First-principles data

rock-salt SrTe (Fm-3m) | r²SCANh | E_f: -2.09 eV atom⁻¹
amorphous Zr41Ti25La23Sr11 oxide | r²SCAN+rVV10 (remark: a learned potential made the glass) | Cahill–Pohl κ_min at 300 K: 0.94 W/(m·K) | high-temperature minimum thermal conductivity (Cahill model): 1.1 W/(m·K) | longitudinal acoustic velocity: 5.38 km/s | shear wave velocity: 2.79 km/s
Y3CuGeSe7 (P6_3), Zr_Y defect | r²SCAN with HSE06 band edges | full width at half maximum of the emission band at 300 K for hole capture at charge 0: 0.27 eV
L10 MnIr, dilute-limit Y incorporation | r2SCAN (remark: it replaces Mn) | ΔH_soln (at solute saturation): 2.40 eV | volume change: 14.1 Å³ per solute atom
KTlAgF6 (potassium thallium silver fluoride) (C2) | r2SCAN | valence band effective density of states N_v at 300 K: 6.9e+20 per cm³ | energy separation to the next valence band of the same spin: 0.93 eV | separation of the valence-band edges of the two spin channels: 0.13 eV
Ba2IrN2 (barium iridium nitride) (I4/mmm) | r2SCAN (remark: metallic, and in good metals electrons carry most of the heat) | bulk-to-shear modulus ratio: 2.16 | longitudinal sound velocity: 3.74 km/s | transverse wave speed c_T: 2.00 km/s | average elastic wave velocity v_m: 2.24 km/s | T_D: 236 K | minimum lattice thermal conductivity: 0.54 W/(m·K)
LiMg2ReN4 (lithium magnesium rhenium nitride) (Pmn2_1), calculated at 300 K | r2SCAN | 100 × F_cubic/F_harmonic at classical thermal displacements: 15 | percent 4-phonon contribution to τ⁻¹ of heat-carrying phonons: 4 | tunnelling contribution as a percentage of thermal conductivity: 2
C18H20N8NiO2 (P-1) | r²SCAN+rVV10 | 2p-projected electron count per N site in the occupied bands: 3.5 | N 2p-band center vs. VBM (occupied states): -4.40 eV | 1s-projected electron count per H site in the occupied bands: 0.6 | H 1s-band center vs. VBM (occupied states): -6.50 eV